When PdCs$_{2}$F$_{6}$ (P$\bar{3}$m1) is calculated with DFT (PBEsol), the static dielectric constant is 7.0.

We ran r2SCAN meta-GGA on GaWRu$_{2}$ (Fm$\bar{3}$m) and found that its permittivity at 633 nm (ε1) is 28 and its permittivity at 633 nm (ε2) is 19.

When hexagonal CrSi$_{2}$ is calculated with HSE06 hybrid DFT, the lowest optical phonon at the zone centre (negative if imaginary) is 220.4 cm⁻¹.

When Cu6Fe2GeS8 (P-4m2) is calculated with r2SCAN meta-GGA (remark: not the ground state), the volume is 17.4 Å³/atom.